DFT results

[r2SCAN] Na3SbO3 [I-43m]: conduction-band effective mass = 6.20 m0
[r2SCAN] UAs [Pm-3m]: shear modulus of elasticity = 38.5 GPa, elastic modulus = 103 GPa, Poisson's ratio = 0.33, calculated density = 11.7 g/cc, bulk modulus B = 103 GPa, universal elastic anisotropy index = 1.1; vs experiment: bulk modulus = 121.6 GPa (8-coordinate, high-pressure phase); UAs (face-centred cubic, Fm-3m): density = 10.77 g/cm³